Formula; Space group; System; Theory; Remark; Result
LaPS₄; I4₁/acd; interstitial lithium atom (Liᵢ), defect formation energy minimized over growth conditions; r2SCAN+rVV10 with HSE06 band edges; further charges may be stable; defect formation energy of the +1 charge state for EF at the valence band edge -1.51 eV
Hg₂ZnTe₃; Cc; zinc-on-mercury antisite defect (ZnHg), under growth conditions most conducive to the defect, on the 4a site at (0.0, 0.26, 0.5); r2SCAN+rVV10 with HSE06 band edges; -; defect formation energy of the 0 charge state for EF at the valence band edge 0.07 eV
zircon-type ScPO4; I41/amd; interstitial O, in the growth that favours it most; r2SCAN with HSE06 band edges; further charges may be stable; "defect formation energy of the +2 charge state for EF at the valence band edge 2.74 eV; defect formation energy of the +1 charge state for EF at the valence band edge 2.92 eV; defect formation energy of the 0 charge state for EF at the valence band edge 4.05 eV; defect formation energy of the -1 charge state for EF at the valence band edge 7.58 eV; defect formation energy of the -2 charge state for EF at the valence band edge 11.02 eV"
Ba3Nb2O2(PO4)4; P-1; interstitial H, in the growth that favours it most; r2SCAN with HSE06 band edges; -; "defect formation energy of the +1 charge state for EF at the valence band edge -2.38 eV; defect formation energy of the 0 charge state for EF at the valence band edge 1.21 eV; defect formation energy of the -1 charge state for EF at the valence band edge 5.79 eV"
double perovskite Sr₂NdTaO₆; -; neodymium-site vacancy (VNd), defect formation energy minimized over growth conditions; r2SCAN with HSE06 band edges; -; "defect formation energy of the 0 charge state for EF at the valence band edge 4.52 eV; defect formation energy of the -2 charge state for EF at the valence band edge 7.13 eV; defect formation energy of the -3 charge state for EF at the valence band edge 8.53 eV"
MgZn₃S₄; P-43m; fluorine-on-sulfur substitution (FS), defect formation energy minimized over growth conditions; r2SCAN with HSE06 band edges; -; "defect formation energy of the +1 charge state for EF at the valence band edge -0.30 eV; defect formation energy of the -1 charge state for EF at the valence band edge 5.26 eV"
monoclinic GaAlO3; C2/m; O vacancy, site 4i at 0.5 0 0.24, in the growth that favours it most; r2SCAN with HSE06 band edges; further charges may be stable; "defect formation energy of the +2 charge state for EF at the valence band edge -2.78 eV; defect formation energy of the +1 charge state for EF at the valence band edge -0.77 eV; defect formation energy of the 0 charge state for EF at the valence band edge 0.99 eV"
orthorhombic cadmium diphosphide; -; nitrogen-on-phosphorus substitution (NP), under growth conditions most conducive to the defect, on the 4a site at (0.01, 0.73, 0.15); r2SCAN with HSE06 band edges; -; "defect formation energy of the +2 charge state for EF at the valence band edge 2.81 eV; defect formation energy of the 0 charge state for EF at the valence band edge 1.82 eV; defect formation energy of the -1 charge state for EF at the valence band edge 4.14 eV; defect formation energy of the -2 charge state for EF at the valence band edge 6.12 eV"
chalcopyrite CdGeAs2; I-42d; Li on Cd's site, in the growth that favours it most; r2SCAN+rVV10 with HSE06 band edges; -; "defect formation energy of the 0 charge state for EF at the valence band edge 0.76 eV; defect formation energy of the -1 charge state for EF at the valence band edge 0.77 eV"
In₂GeS₄; Pnma; sulfur self-interstitial (Sᵢ), defect formation energy minimized over growth conditions; r2SCAN with HSE06 band edges; further charges may be stable; "defect formation energy of the 0 charge state for EF at the valence band edge 1.69 eV; defect formation energy of the -2 charge state for EF at the valence band edge 4.74 eV"
BaGeSiS₄; P2₁/m; germanium-site vacancy (VGe), defect formation energy minimized over growth conditions; r2SCAN+rVV10 with HSE06 band edges; -; "defect formation energy of the +2 charge state for EF at the valence band edge 0.57 eV; defect formation energy of the +1 charge state for EF at the valence band edge 1.76 eV; defect formation energy of the 0 charge state for EF at the valence band edge 1.99 eV; defect formation energy of the -1 charge state for EF at the valence band edge 3.39 eV; defect formation energy of the -2 charge state for EF at the valence band edge 4.46 eV"
alpha-magnesium pyrovanadate; -; lithium-on-magnesium substitution (Li_Mg), 4e (0.31, 0.11, 0.18), under optimal growth conditions for forming this defect; r2SCAN with HSE06 band edges; -; "defect formation energy of the +1 charge state for EF at the valence band edge 1.55 eV; defect formation energy of the 0 charge state for EF at the valence band edge 2.00 eV; defect formation energy of the -1 charge state for EF at the valence band edge 3.16 eV"
enargite-type copper thiophosphate; -; chlorine-on-sulfur substitution (ClS), 4b position, fractional coordinates 0.24, 0.67, 0.62, optimal growth conditions for forming the defect; r2SCAN with HSE06 band edges; further charges may be stable; defect formation energy of the -1 charge state for EF at the valence band edge 2.21 eV
Sr2TaN3; C2/c; interstitial Ta, in the growth that favours it most; r2SCAN with HSE06 band edges; -; defect formation energy of the -1 charge state for EF at the valence band edge 6.51 eV
β-GaSe; P63/mmc; interstitial H, in the growth that favours it most; r2SCAN+rVV10 with HSE06 band edges; -; "defect formation energy of the +1 charge state for EF at the valence band edge 1.15 eV; defect formation energy of the 0 charge state for EF at the valence band edge 2.27 eV; defect formation energy of the -1 charge state for EF at the valence band edge 2.70 eV"
Zn₂GeSiP₄; I-4; lithium-on-zinc substitution (LiZn), 2c site (0, 0.5, 0.25), most favorable growth conditions for this defect; r2SCAN with HSE06 band edges; -; "defect formation energy of the 0 charge state for EF at the valence band edge 1.33 eV; defect formation energy of the -1 charge state for EF at the valence band edge 1.36 eV"